Simulation summary

When AgSc5S8 [F-43m] is calculated with DFT-r2SCAN, the isochoric heat capacity (50 K) is 69 J/(mol K), the isochoric heat capacity (100 K) is 175 J/(mol K), the isochoric heat capacity (200 K) is 281 J/(mol K), the isochoric heat capacity (298 K) is 315 J/(mol K), the isochoric heat capacity (600 K) is 340 J/(mol K) and the isochoric heat capacity (1000 K) is 346 J/(mol K).
When orthorhombic ordered Ge0.5Si0.5 [Pmma] is calculated with DFT-r2SCAN, the isochoric heat capacity (50 K) is 4.2 J/(mol K), the isochoric heat capacity (100 K) is 10.4 J/(mol K), the isochoric heat capacity (200 K) is 18.2 J/(mol K), the isochoric heat capacity (298 K) is 21.4 J/(mol K), the isochoric heat capacity (600 K) is 24.0 J/(mol K) and the isochoric heat capacity (1000 K) is 24.6 J/(mol K).
When Zn2Te3O8 [C2/c] is calculated with DFT-r2SCAN, the isochoric heat capacity (50 K) is 57 J/(mol K), the isochoric heat capacity (100 K) is 125 J/(mol K), the isochoric heat capacity (200 K) is 209 J/(mol K), the isochoric heat capacity (298 K) is 255 J/(mol K), the isochoric heat capacity (600 K) is 302 J/(mol K) and the isochoric heat capacity (1000 K) is 316 J/(mol K).
When TmZn2 [Imma] is calculated with DFT-r2SCAN, the isochoric heat capacity (50 K) is 31.5 J/(mol K), the isochoric heat capacity (100 K) is 56.7 J/(mol K), the isochoric heat capacity (200 K) is 69.3 J/(mol K), the isochoric heat capacity (298 K) is 72.3 J/(mol K), the isochoric heat capacity (600 K) is 74.1 J/(mol K) and the isochoric heat capacity (1000 K) is 74.7 J/(mol K).